Crystal  Space group  System  Theory  Remark  Result
sapphire (Al2O3)  -  O-site vacancy (V(O))  HSE06 hybrid DFT  -  (+1/+2) thermodynamic transition level above the valence band edge 3.46 eV; (+1/+2) thermodynamic transition level below the conduction band edge 4.64 eV; (0/+1) thermodynamic transition level above the valence band edge 4.05 eV; (0/+1) thermodynamic transition level below the conduction band edge 4.05 eV; (−2/0) thermodynamic transition level above the valence band edge 7.89 eV; (−2/0) thermodynamic transition level below the conduction band edge 0.22 eV
NiBiAgF6  P-31c, trigonal  -  r2SCAN+U  -  pressure derivative of the band gap -74.5 meV/GPa; calculated dE_g/d ln V 2.51 eV; calculated derivative of the smallest direct gap with respect to ln V 2.66 eV; d ln μ/d ln V of the magnetic moment μ 0.01; bulk modulus 33.7 GPa
vulcanite CuTe  Pmmn, orthorhombic  -  r2SCAN+rVV10  doubtful  electronic DOS in a window of about ±0.2 eV centered on the Fermi energy 0.332 states/eV per atom
BiTi6N  R-3m, rhombohedral  -  r2SCAN meta-GGA  -  shear modulus 71.8 GPa; Young's modulus E 183 GPa; Poisson's ratio 0.27; calculated density 6.45 g cm⁻³; bulk modulus 135 GPa; universal elastic anisotropy index 0.04
MgSr2Ge2O7  P-42_1m, tetragonal  -  r2SCAN meta-GGA  -  EFG tensor eigenvalue Vzz for Sr -6.58 ×10²¹ V/m²; EFG asymmetry parameter η at the Sr site 0.13; Sr quadrupolar coupling magnitude 48.5 MHz; highest Sr NQR frequency 8.08 MHz; EFG tensor eigenvalue Vzz for Mg 0.80 ×10²¹ V/m²; EFG asymmetry parameter η at the Mg site 0.00
BiTeO3F  Pca2_1, orthorhombic  -  HSE06 hybrid DFT  -  calculated band gap 4.56 eV
Cu2AgCsSe2  C2/m, monoclinic  -  r2SCAN+rVV10 shifted to the HSE06 gap  -  long-wavelength refractive index 2.25; electronic dielectric constant 5.07; index of refraction n for 589 nm light 2.45; Δn(λ → ∞) 0.173; optical anisotropy Δn (589 nm) 0.348; optical absorption edge at 1 μm⁻¹ (direct transitions only) 2.68 eV
C4H5N3  C2/c, monoclinic  -  r2SCAN+rVV10  -  electron effective mass me* along the b direction 2.2 m_e; electron effective mass at 13° from the normal to the bc plane 4.4 m_e; electron effective mass me* at 13° from c 8.7 m_e
NaH5P2O8  P2_1/c, monoclinic  (10-2) surface, outermost layer H, subsurface H and O  r2SCAN meta-GGA  -  height of occupied surface states above the valence-band maximum (VBM) 0.31 eV; mean tensile surface stress (τ11 + τ22)/2 0.3 N/m
Ir2RhV  Amm2, orthorhombic  -  r2SCAN meta-GGA  -  formation energy per atom -0.52 eV/atom
CuSrSF  P4/nmm, tetragonal  Mg atom occupying a Cu lattice site (Mg(Cu)), in the growth limit that most favours this defect  r2SCAN with HSE06 band edges  -  formation energy at the VBM for charge state +1 0.48 eV; formation energy at the VBM for charge state -1 5.81 eV
CuY3Se6  P-1, triclinic  -  r2SCAN+D3(BJ)-ATM  -  formation energy per atom -1.59 eV/atom